| Crystal | Symmetry | Method | me* [m0] |
|---|---|---|---|
| Ge3TeSe2 | P3m1 | r2SCAN+rVV10 | 0.21 |
| FeF6 | C2/c | r2SCAN+U+rVV10 | 7.40 |
| CaGa2O4 | Fd-3m | DFT (PBEsol) | 0.30 |
| NaPtO6I | P312 | WC | 1.14 |
| In3BP4 | Amm2 | r2SCAN meta-GGA | 0.11 |
| Li5OsO6 | C2/m | r2SCAN meta-GGA | 3.50 |
| La3Ti2TaO11 | Pmc2_1 | r2SCAN meta-GGA | 2.20 |
| Na6CdSi2 | C2/m | r2SCAN meta-GGA | 0.36 |